{"formula": "La-Pt-Au compound La2PtAu", "sg": "#166", "xc": "WC", "lowest optical phonon frequency at Γ (imaginary shown as negative) [cm-1]": 78.65}
{"formula": "La-Zn compound LaZn4", "sg": "#139", "xc": "DFT-r2SCAN", "bare conduction-electron plasma energy Ep [eV]": 5.17, "lowest principal unscreened plasma frequency [eV]": 4.84, "energy of the lowest plasmon mode [eV]": 12.40, "Q_LSP (−ε′/ε″) at 633 nm": 0.32, "fraction of incident sunlight absorbed by an opaque specimen [%]": 34, "luminous transmittance T_lum for a 10 nm thin film [%]": 28}
{"formula": "cobalt-iron-zirconium amorphous alloy (78 at.% Co, 11 at.% Fe and 11 at.% Zr)", "xc": "DFT-r2SCAN", "remark": "a learned potential made the glass", "harmonic lattice specific heat CV at 500 K [kJ/(kg K)]": 0.390, "harmonic lattice specific heat CV at 600 K [kJ/(kg K)]": 0.393}
{"formula": "Ag3As2O8Sc", "sg": "#12", "case": "4 GPa", "xc": "DFT-r2SCAN", "lowest optical phonon frequency at Γ (imaginary shown as negative) [cm-1]": -43.25}
{"formula": "Zr-V-Ru compound Zr2V3Ru", "sg": "#194", "xc": "DFT-r2SCAN", "cell volume per atom [Å^3/atom]": 16.5}
{"formula": "K2PmScSe4", "sg": "P2/m", "xc": "r2SCAN+rVV10", "remark": "4f levels left out", "energy above the ground-state hull [meV per atom]": 22, "density [g/cm3]": 4.34}
{"formula": "S8Se5Ta32", "sg": "#12", "xc": "r2SCAN+rVV10", "area-weighted mean surface energy from the Wulff construction [J m⁻²]": 0.77, "area fraction of the dominant facet family in the Wulff shape [%]": 75, "Wulff shape flatness": 5.23, "crystal elongation from the Wulff construction": 1.11, "degree of sphericity of the equilibrium crystal habit": 0.57, "E_f of a 5 nm nanoparticle [eV atom⁻¹]": -0.366}
{"formula": "Ca-Au-Ga-Sn compound Ca2Au3Ga4Sn", "sg": "#115", "xc": "DFT-r2SCAN", "real dielectric function ε1(633 nm)": -3.0, "imaginary part of the dielectric function at 633 nm": 20}
{"formula": "LaCuSeS", "sg": "P21/c", "xc": "DFT-r2SCAN", "cell volume per atom [Å^3/atom]": 21.8}
{"formula": "lanthanum rhodium antimonide (LaRhSb2)", "sg": "#129", "xc": "r2SCAN+rVV10", "spontaneous magnetization [T]": 0.041, "spin polarization at the Fermi level [%]": 17}
{"formula": "Ce-Pd-Al compound CePd5Al2", "sg": "#139", "xc": "DFT-r2SCAN", "resistivity × MFP, worst axis [×10⁻¹⁶ Ω m²]": 33.5, "transport spin polarization [%]": -26}
{"formula": "rhombohedral antimony (0001)/tetragonal tellurium dioxide (101)", "xc": "r2SCAN+rVV10 with HSE06 band edges", "remark": "this method failed a lab check: a barrier's change between two metals on one substrate", "barrier height ΦBn [eV]": 1.48, "barrier height ΦBp [eV]": 2.65}
{"formula": "trigonal Ni2In3 (10-10)/apatite Ca5P3O12F (11-20)", "xc": "r2SCAN+rVV10", "remark": "this method failed a lab check: work of separation", "work of separation [J m⁻²]": 0.75}
{"formula": "CaV3O8", "sg": "C2/m", "xc": "DFT-HSE06", "remark": "the magnetic order is undecided", "magnetization M [μ_B/atom]": 0.08}
{"formula": "Ba2ClN", "sg": "#166", "xc": "r2SCAN + SOC", "remark": "The undoped crystal's own electrons and holes change the coefficient by 10 μV/K or more up to 10¹⁸ per cm³ at 900 K, and the second set's often at heavier doping and lower temperature too. Those values hang on the gap, and on giving electrons and holes the same relaxation time. r2SCAN usually makes a gap too narrow. HSE06 gives these bands a gap of 1.88 eV", "intrinsic Saa(600 K) [μV/K]": -674, "intrinsic Saa(900 K) [μV/K]": -520, "Seebeck coefficient along c at zero doping and T = 600 K [μV/K]": -859, "Seebeck coefficient along c at zero doping and T = 900 K [μV/K]": -656}
{"formula": "gallium nitride covered by Hf0.7Nb0.3O1.56N0.39", "xc": "r2SCAN with hybrid band edges", "remark": "a learned potential made the glass; this method failed a lab check: barrier for electrons", "conduction-edge offset (Hf0.7Nb0.3O1.56N0.39 relative to GaN) [eV]": 0.779}
{"formula": "hafnium tin arsenide (Hf6Sn2As)", "sg": "#189", "xc": "DFT-r2SCAN", "reflectance (λ = 450 nm) [%]": 44, "reflectance (λ = 550 nm) [%]": 61, "reflectance (λ = 633 nm) [%]": 55, "reflectance (λ = 650 nm) [%]": 55}
{"formula": "lanthanum copper aluminum sulfide (LaCu2AlS4)", "sg": "#23", "xc": "DFT-r2SCAN", "remark": "signs depend on the cell's orientation", "SHG coefficient d14 [pm/V]": 13.7}
{"formula": "barium rhodium oxide (Ba3Rh2O9)", "sg": "#167", "case": "evaluated at temperature T = 600 K", "xc": "DFT-r2SCAN", "median mean free path Λ of thermal energy carriers [nm]": 6.3, "median vg (heat carriers) [km s⁻¹]": 2.3, "thermal-conductivity-weighted median phonon lifetime [ps]": 3.0}
{"formula": "ScPt2Ga7", "sg": "I4/mmm", "xc": "DFT-r2SCAN", "DOS(EF) (with SOC) [per eV per atom]": 0.24}
{"formula": "Ta-Co-Ru-Pt compound TaCoRuPt", "sg": "#47", "xc": "DFT-r2SCAN", "Ta 5d contribution to N(EF) in states per eV per Ta atom": 0.33, "Co 3d contribution to N(EF) in states per eV per Co atom": 0.54, "Ru 4d contribution to N(EF) in states per eV per Ru atom": 0.51, "Pt 5d contribution to N(EF) in states per eV per Pt atom": 0.21}
{"formula": "caesium nitrite (CsNO2)", "sg": "#152", "case": "O vacancy defect", "xc": "DD-RSH-CAM", "transition level ε(+/2+) measured from the VBM [eV]": 0.22, "transition level ε(+/2+) measured down from the CBM [eV]": 7.48, "transition level ε(0/+) measured from the VBM [eV]": 3.59, "transition level ε(0/+) measured down from the CBM [eV]": 4.11}
{"formula": "scandium iridium silicide (Sc3Ir4Si4)", "sg": "#71", "xc": "DFT-r2SCAN", "electronic DOS at the Fermi energy [per eV per atom]": 0.36}
{"formula": "LaScTeO6", "sg": "P-31c", "case": "at 300 K", "xc": "DFT-r2SCAN", "κ_lat (a axis) [W/(m·K)]": 6.2, "κL along b [W/(m·K)]": 6.2, "c-axis phonon thermal conductivity kph [W/(m·K)]": 5.1}